Crystal & Space group & Theory & Result \\
\hline
K4ZnAs2 & R-3m & r2SCAN+rVV10 & unit cell volume (hexagonal axes) 748.6 Å³; number of atoms in the cell 21 \\
IrK2Cl6 & No. 225 & r2SCAN+rVV10 & unit cell volume 884.9 Å³; number of formula units Z 4; volume per atom 24.58 Å³ \\
Ni2ScLaP2 & No. 164 & r2SCAN & volume of the unit cell (6 atoms) 100.4 Å³; volume per atom 16.73 Å³ \\
Zn2Sn2S3Se & No. 156 & PBEsol & volume of the conventional unit cell (8 atoms) 207.0 Å³ \\
ordered In0.4Ga0.6As & No. 5 & MACE-MPA-0 (machine-learned potential) & unit cell volume 521.6 Å³; number of atoms in the cell 20; volume per atom 26.08 Å³ \\
Mo5V2Ta & No. 139 & r2SCAN+SOC & cell volume 244.6 Å³; number of atoms in the cell 16 \\
Zn5Pd4Ti & No. 123 & r2SCAN & unit cell volume (10 atoms) 142.5 Å³ \\
RbCeHgO3 & P-1 & r2SCAN & cell volume V 475.4 Å³; number of atoms in the cell 24 \\
GaLiTeCl2 & No. 31 & r2SCAN & cell volume (10 atoms) 272.6 Å³; volume per atom 27.26 Å³ \\
PdBa2 & No. 62 & r2SCAN+rVV10 & conventional cell volume (12 atoms) 437.6 Å³ \\
ordered In0.5Al0.5Sb & No. 160 & r2SCAN+D3(BJ)+SOC & unit-cell volume (hexagonal axes, 24 atoms) 761.8 Å³; volume per atom 31.74 Å³ \\
Ni6V2O9 & C2/m & HSE06 & unit cell volume (Z = 2) 328.1 Å³ \\
B2Te3O12 & No. 166 & HSE06 & unit cell volume (hexagonal axes, 51 atoms) 813.4 Å³ \\
defect chalcopyrite cadmium gallium sulfide & - & PBE & unit cell volume 329.5 Å³; number of formula units Z 2 \\
Pd6Ba3P3SbAs2 & No. 8 & PET-OMAD-S (machine-learned potential) & conventional cell volume (30 atoms) 635.8 Å³ \\
Zn3HgS3Se & Pm & Stillinger-Weber (force field) & unit-cell volume 175.1 Å³; number of atoms in the cell 8; volume per atom 21.88 Å³ \\
In2RuSc2 & No. 139 & r2SCAN & unit cell volume (Z = 2) 206.7 Å³ \\
Sr23MgNb4O32 & Cm & r2SCAN & unit cell volume 2030 Å³; number of atoms in the cell 120; volume per atom 16.92 Å³ \\
Ce4N2Se3 & No. 15 & SevenNet-0 (machine-learned potential) & unit cell volume (Z = 4) 845.9 Å³ \\
Hf2Se3S & No. 164 & MACE-MPA-0+D3(BJ) (machine-learned potential) & unit cell volume 278.6 Å³; number of formula units Z 2 \\
Cs4K2SbP & P-6m2 & PBEsol+D3(BJ) & unit-cell volume (8 atoms) 328.3 Å³ \\
BeAl2O4 & Pnma & BEEF-vdW & cell volume V 235.5 Å³; number of atoms in the cell 28 \\
TaRuBiO7 & No. 4 & r2SCAN+rVV10 & conventional cell volume (Z = 2) 246.2 Å³ \\
PdIn2Br4Cl2 & I4/mmm & r2SCAN & cell volume 515.2 Å³; number of atoms in the cell 18 \\